TASK run on tetragonal NaBaAgSnTe4 (#82) finished: conduction-band effective mass = 0.75 m_0
r2SCAN run on tetragonal Ag2InBSe4 (#82) (remark: signs depend on the cell's orientation) finished: electro-optic tensor element r51 = 3.94 pm/V, electro-optic tensor element r41 = 3.53 pm/V, electro-optic tensor element r13 = 3.49 pm/V, electro-optic tensor element r63 = 2.50 pm/V
HSE06 run on rhombohedral Na8Si7O18 (#167) finished: theoretical energy gap = 6.53 eV
HSE06 run on wurtzite AlN, complex formed by a calcium-for-aluminum substitution and a magnesium-for-aluminum substitution finished: (0/+) donor level above the valence band = 0.36 eV, (0/+) donor level below the conduction band = 5.24 eV, (−/0) acceptor level above the valence band = 0.91 eV, (−/0) acceptor level below the conduction band = 4.68 eV, (2−/−) double acceptor level above the valence band = 1.92 eV, (2−/−) double acceptor level below the conduction band = 3.68 eV
r2SCAN run on Ag3Zn2Al3 (P-1) finished: stiffness matrix element C24 = -2.0 GPa, stiffness matrix element C25 = 2.2 GPa, stiffness matrix element C26 = 2.2 GPa, stiffness matrix element C34 = -0.5 GPa, stiffness matrix element C35 = 0.8 GPa, stiffness matrix element C36 = -3.2 GPa
r2SCAN run on MgIrSb (F-43m) finished: unscreened Drude plasma frequency ħω_p = 6.51 eV, position of the lowest plasmon resonance = 3.36 eV, width of the transparent window on the high-energy side of the plasmon = 0.00 eV, localised surface plasmon Q factor (−ε_1/ε_2) for 633 nm light = 0.23, solar absorptance α_s (opaque) = 35 %, VLT (10 nm film) = 39 %
r²SCAN+rVV10 run on cubic SiGe (110)/hexagonal CaTa4O11 (11-20) finished: work of separation = 1.16 J m⁻², minimum distance across the interface d_min = 1.64 angstrom, interface dipole (ID) = -0.60 eV
r²SCAN+rVV10 run on Sr2NiAu3Zn4 (Amm2) finished: average volume per atom = 20.0 Å^3/atom
r2SCAN run on tetragonal Zr2CuAl (#123) finished: ε″ (interband, 0.5 eV) = 59, ε″ (interband, 0.75 eV) = 53, ε″ (interband, 1 eV) = 38, ε″ (interband, 1.25 eV) = 31, ε″ (interband, 1.5 eV) = 31, ε″ (interband, 2 eV) = 19
PBEsol run on 3R-CuInO2, palladium-for-indium substitution, 1 out of 7 finished: substitution energy = 3.32 eV
r2SCAN run on monoclinic Ag3ReBr2F6 (#12) finished: per-atom electron population of the occupied F(2p) states = 5.5, barycentre of the filled part of the F 2p band referenced to the valence band edge E_v = -5.44 eV
r²SCAN+rVV10 run on I4/mmm NbGa3(101) on P63mc CdSe(11-20) finished: minimum distance across the interface d_min = 2.46 angstrom, interface dipole (ID) = 0.109 eV
r2SCAN run on monoclinic CdSnO3 (#11), antimony-for-tin substitution, 1 out of 6 finished: unit cell dimension a = 5.859 angstrom, cell parameter along the b axis = 3.263 angstrom, c = 8.373 angstrom, avg. dopant–NN distance (6 neighbors) = 2.031 angstrom, volume change per atom = 1.001 %
r2SCAN run on orthorhombic NbFeNi (#74) finished: mean Bader effective charge Q_B of Nb = 0.88 e, mean Bader effective charge Q_B of Fe = -0.21 e, mean Bader effective charge Q_B of Ni = -0.67 e
r2SCAN run on orthorhombic La4AlSn8 (#25) finished: heat of formation = -0.65 eV per atom
HSE06 run on wolframite InTaO4 (P2/c) finished: net spin moment = 0.00 μB per atom
r²SCAN+rVV10 run on Fm-3m Pd(100) on P212121 BaGeO3(001), fit 2 (remark: this method failed a lab check: work of separation) finished: work of separation = 0.993 J m⁻²
r2SCAN run on orthorhombic BaAg2Ga5 (#71) finished: DOS at the Fermi level = 0.33 per eV per atom
MGGAC run on monoclinic Li2LuMnSe4 (#10) finished: net spin moment = 0.50 μB per atom
r2SCAN run on AgZn2In (Cm) finished: plasma frequency ω_p = 8.40 eV, rms band velocity at the Fermi level = 13.5 ×10⁵ m/s, ρλ = 9.77 ×10⁻¹⁶ Ω m², minimum plasma energy ħω_p = 6.50 eV, maximum plasma energy ħω_p = 9.24 eV, product of resistivity and electron mean free path along the most favourable axis = 8.34 ×10⁻¹⁶ Ω m²
r²SCAN+U+rVV10 run on triclinic Zn2MnSnO6 (#2) finished: highest magnetic moment on any atom = 2.64 Bohr magnetons, magnetization = 0.00 T, lowest energy among non-FM spin configurations, referenced to FM = -3 meV per magnetic atom
r²SCAN+U run on monoclinic Cu3Ta7O19 (#5), temperature: 300 finished: lattice thermal conductivity along the c axis at room temperature (BTE, r2SCAN+U) = 2.36 W/m·K
r2SCAN run on Ga2Ge2As (I41/amd) finished: calculated density = 5.20 g cm⁻³, E_compound − E_competing phases = 52 meV/atom, cohesive energy E_c = 3.39 eV per atom, electronic DOS g(E_F) = 0.35 per eV per atom
r²SCAN+rVV10 run on hexagonal Y5Te3 (#193) finished: volume-normalised absorption cross-section of a small spherical particle in water over 400–700 nm = 27 μm²/μm³, volume-normalised absorption cross-section of a small spherical particle in water over 700–1350 nm = 6.4 μm²/μm³
HSE06 run on trigonal WVC2 (#157) finished: average volume per atom = 10.3 Å^3/atom
r2SCAN run on orthorhombic MoSnSb (#70) finished: DOS at the Fermi level = 0.73 per eV per atom
r²SCAN+rVV10 run on orthorhombic Ba3Al2Sb4 (#62) finished: E_hull = 3 meV/atom, cohesive energy E_c = 3.76 eV per atom, calculated density = 5.09 g cm⁻³, formation enthalpy with spin-orbit coupling = -0.947 eV per atom
r²SCAN+U run on triclinic KNp2Cl8 (#2) finished: DOS at the Fermi level = 0.42 per eV per atom
r²SCAN+rVV10 run on cubic RbHgF3 (110)/cubic Si (110) finished: work of separation = 2.73 J m⁻², minimum distance across the interface d_min = 1.64 angstrom, interface dipole (ID) = 0.181 eV
r2SCAN run on tetragonal Ca2Rh3CuSn4 (#115), Mössbauer signal from 119Sn nuclei finished: mean IS (vs. CaSnO3 or SnO2) = 1.71 mm/s
r2SCAN run on tetragonal YZr2Ru3 (#123) finished: unscreened Drude plasma frequency ħω_p = 5.18 eV, lowest bare plasma energy over all polarisations = 5.09 eV, position of the lowest plasmon resonance = 11.58 eV, solar absorptance α_s (opaque) = 45 %, VLT (10 nm film) = 28 %, width of the hyperbolic region = 0.00 eV
DD-r²SCANH with spin-orbit coupling run on triclinic AgZn3GaS5 (#1) finished: theoretical energy gap = 3.34 eV